DFT results

r2SCAN+U run on Mn3O4F2 (P-1) finished: modulus of rigidity (G) = 74.9 GPa, Young's modulus E = 197 GPa, Poisson ratio (ν) = 0.31, D_calc = 4.76 g/cc, bulk modulus (K) = 172 GPa, universal anisotropy factor AU = 1.3
r2SCAN+rVV10 run on strontium yttrium copper telluride SrYCuTe3 (Cmcm) finished: modulus of rigidity (G) = 12.7 GPa, Young's modulus E = 34.8 GPa, Poisson ratio (ν) = 0.37, D_calc = 5.87 g/cc, bulk modulus (K) = 43.3 GPa, universal anisotropy factor AU = 44
r2SCAN run on intermetallic Hf3VRh2 (P4/mmm) finished: modulus of rigidity (G) = 57.2 GPa, Young's modulus E = 153 GPa, Poisson ratio (ν) = 0.34, D_calc = 12.5 g/cc, bulk modulus (K) = 160 GPa, universal anisotropy factor AU = 0.32
r2SCAN+U run on Cr2SbO6 (P42/mnm) finished: modulus of rigidity (G) = 114 GPa, Young's modulus E = 293 GPa
r2SCAN+rVV10 run on Ta2CSe2 (P-3m1) finished: modulus of rigidity (G) = 52.3 GPa, Young's modulus E = 127 GPa, Poisson ratio (ν) = 0.21, D_calc = 10.2 g/cc, bulk modulus (K) = 58.1 GPa
r2SCAN run on silver aluminate (C2/m) finished: modulus of rigidity (G) = 26 GPa, Young's modulus E = 69 GPa
PBEsol run on TaMoMn4Al2 (P4/mmm) finished: modulus of rigidity (G) = 118 GPa, Young's modulus E = 303 GPa
r2SCAN+rVV10 run on lithium cadmium aluminum phosphide LiCdAl3P4 (P-4m2) finished: modulus of rigidity (G) = 49 GPa, Young's modulus E = 123 GPa
r2SCAN run on CsCl-type LaTl (Pm-3m) finished: modulus of rigidity (G) = 17.5 GPa, Young's modulus E = 47.1 GPa, Poisson ratio (ν) = 0.35, D_calc = 9.06 g/cc, bulk modulus (K) = 52.0 GPa, universal anisotropy factor AU = 2.6
r2SCAN run on Zr4GaC2S (P-6m2) finished: modulus of rigidity (G) = 108 GPa, Young's modulus E = 262 GPa, Poisson ratio (ν) = 0.21, D_calc = 6.26 g/cc, bulk modulus (K) = 150 GPa, universal anisotropy factor AU = 0.02
r2SCAN run on Mn5Al (Cmmm) finished: modulus of rigidity (G) = 50.1 GPa, Young's modulus E = 126 GPa, Poisson ratio (ν) = 0.26, D_calc = 5.68 g/cc, bulk modulus (K) = 86.2 GPa, universal anisotropy factor AU = 4.7
r2SCAN run on pyrochlore Sm2Hf2O7 finished: modulus of rigidity (G) = 102 GPa, Young's modulus E = 259 GPa
r2SCAN run on bismuth scandium oxide BiScO4 (P2/c) finished: modulus of rigidity (G) = 69 GPa, Young's modulus E = 180 GPa
r2SCAN+rVV10 run on strontium manganese gallium phosphide SrMnGaP (P4/nmm) finished: modulus of rigidity (G) = 19.1 GPa, Young's modulus E = 50.9 GPa, Poisson ratio (ν) = 0.33, D_calc = 4.58 g/cc, bulk modulus (K) = 50.8 GPa, universal anisotropy factor AU = 2.3
r2SCAN run on titanium manganese platinum antimonide Ti2MnPtSb2 (R3m) finished: modulus of rigidity (G) = 58.8 GPa, Young's modulus E = 150 GPa, Poisson ratio (ν) = 0.27, D_calc = 8.48 g/cc, bulk modulus (K) = 109 GPa, universal anisotropy factor AU = 0.09
r2SCAN+rVV10 run on yttrium tin telluride Y4SnTe3 (I4/mmm) finished: modulus of rigidity (G) = 37.2 GPa, Young's modulus E = 93.8 GPa, Poisson ratio (ν) = 0.26, D_calc = 6.08 g/cc, bulk modulus (K) = 64.8 GPa, universal anisotropy factor AU = 1.8